Calculated properties

| Crystal | Symmetry | Method | Result |
|---|---|---|---|
| ScRhPtCu | Pmmm, orthorhombic | r²SCAN | imaginary part of the dielectric constant due to interband transitions at 3 eV 20; imaginary part of the dielectric constant due to interband transitions at 5 eV 7.9 |
| Ta11Nb4B20 | Immm | r²SCAN | imaginary part of the dielectric constant due to interband transitions at 0.5 eV 54; imaginary part of the dielectric constant due to interband transitions at 0.75 eV 40; imaginary part of the dielectric constant due to interband transitions at 1 eV 30; imaginary part of the dielectric constant due to interband transitions at 1.25 eV 25; imaginary part of the dielectric constant due to interband transitions at 1.5 eV 25; imaginary part of the dielectric constant due to interband transitions at 2 eV 17 |
| Sc3Cu2Ga | P4/mmm, tetragonal | r²SCAN | imaginary part of the dielectric constant due to interband transitions at 0.5 eV 55; imaginary part of the dielectric constant due to interband transitions at 0.75 eV 24; imaginary part of the dielectric constant due to interband transitions at 1 eV 18; imaginary part of the dielectric constant due to interband transitions at 1.25 eV 17; imaginary part of the dielectric constant due to interband transitions at 1.5 eV 16; imaginary part of the dielectric constant due to interband transitions at 2 eV 15 |
| Ag3Zn2In | Pmmn | r²SCAN | imaginary part of the dielectric constant due to interband transitions at 3 eV 9.6; imaginary part of the dielectric constant due to interband transitions at 5 eV 2.9 |
| TbCuAl | P-62m | r²SCAN | imaginary part of the dielectric constant due to interband transitions at 0.5 eV 46; imaginary part of the dielectric constant due to interband transitions at 0.75 eV 37; imaginary part of the dielectric constant due to interband transitions at 1 eV 33; imaginary part of the dielectric constant due to interband transitions at 1.25 eV 25; imaginary part of the dielectric constant due to interband transitions at 1.5 eV 26; imaginary part of the dielectric constant due to interband transitions at 2 eV 19 |
| MgHf4InN2 | P-6m2, hexagonal | r²SCAN | imaginary part of the dielectric constant due to interband transitions at 0.5 eV 60; imaginary part of the dielectric constant due to interband transitions at 0.75 eV 36; imaginary part of the dielectric constant due to interband transitions at 1 eV 29; imaginary part of the dielectric constant due to interband transitions at 1.25 eV 30; imaginary part of the dielectric constant due to interband transitions at 1.5 eV 23; imaginary part of the dielectric constant due to interband transitions at 2 eV 17 |
| LaRu2Ga2 | I4/mmm, tetragonal | r²SCAN | imaginary part of the dielectric constant due to interband transitions at 0.5 eV 38; imaginary part of the dielectric constant due to interband transitions at 0.75 eV 48; imaginary part of the dielectric constant due to interband transitions at 1 eV 32; imaginary part of the dielectric constant due to interband transitions at 1.25 eV 32; imaginary part of the dielectric constant due to interband transitions at 1.5 eV 20; imaginary part of the dielectric constant due to interband transitions at 2 eV 19 |
| ScCuSi | Pnma, orthorhombic | r²SCAN | imaginary part of the dielectric constant due to interband transitions at 3 eV 13; imaginary part of the dielectric constant due to interband transitions at 5 eV 9.5 |
| BiSb | R3m | r²SCAN+rVV10 | imaginary part of the dielectric constant due to interband transitions at 0.5 eV 86; imaginary part of the dielectric constant due to interband transitions at 0.75 eV 85; imaginary part of the dielectric constant due to interband transitions at 1 eV 73; imaginary part of the dielectric constant due to interband transitions at 1.25 eV 68; imaginary part of the dielectric constant due to interband transitions at 1.5 eV 61; imaginary part of the dielectric constant due to interband transitions at 2 eV 54 |
| LaScZn2In2 | P3m1, trigonal | r²SCAN | imaginary part of the dielectric constant due to interband transitions at 0.5 eV 5.3; imaginary part of the dielectric constant due to interband transitions at 0.75 eV 53; imaginary part of the dielectric constant due to interband transitions at 1 eV 44; imaginary part of the dielectric constant due to interband transitions at 1.25 eV 33; imaginary part of the dielectric constant due to interband transitions at 1.5 eV 23; imaginary part of the dielectric constant due to interband transitions at 2 eV 19 |
| SrYPt2 | Pmn2_1, orthorhombic | r²SCAN | imaginary part of the dielectric constant due to interband transitions at 3 eV 15; imaginary part of the dielectric constant due to interband transitions at 5 eV 6.2 |
| ordered CaIr2Ge1.5Si0.5 | P-4m2, tetragonal | r²SCAN | imaginary part of the dielectric constant due to interband transitions at 3 eV 10; imaginary part of the dielectric constant due to interband transitions at 5 eV 5.9 |